Computed values

r2SCAN meta-GGA run on (11-20) NbTi3C2N2 surface (R3m, rhombohedral), 6.1 Å film finished: surface energy = 3.17 J/m2
r2SCAN meta-GGA run on (001) CuNi2Ba2 surface (Cm, monoclinic) finished: surface energy = 0.27 J/m2
r2SCAN meta-GGA run on (100) Ir2TaTi3O surface (Fd-3m, cubic) finished: surface energy = 2.46 J/m2
MS0 run on TiZn3 (P63/mmc), (0001) surface, 4.3 Å film (remark: doubtful: it includes the strain energy of another functional's geometry) finished: surface energy = 1.40 J/m2